Computed values

compound & space group & method & result \\
\hline
CeAm₂O₆ & P3̄m1 & r²SCAN & Ce magnetic moment 0.07 μB; Am magnetic moment 4.85 μB \\
SrPb₂OsO₆ & P2₁/c & r²SCAN & Os magnetic moment 0.92 μB \\
ScZr₅In₃ & P6₃/mcm & r²SCAN & Sc magnetic moment 0.58 μB \\
CuC₅O₂N₂H₃Br & Pmc2₁ & r²SCAN+rVV10 & Cu magnetic moment 0.62 μB; O magnetic moment 0.05 μB; N magnetic moment 0.05 μB; Br magnetic moment 0.10 μB \\
V₄Fe₃Ru₂ & P3̄m1 & r²SCAN & Ru magnetic moment 0.41 μB \\
NiRh₂Pd & P4/mmm & r²SCAN & Ni magnetic moment 1.09 μB; Rh magnetic moment 0.98 μB; Pd magnetic moment 0.42 μB \\
Pu2BrF4 & R-3m & r²SCAN+U & Pu magnetic moment 4.85 μB \\
Sc₂CoPtC & P4/mmm & r²SCAN & Co magnetic moment 1.31 μB; Pt magnetic moment 0.14 μB; C magnetic moment 0.04 μB \\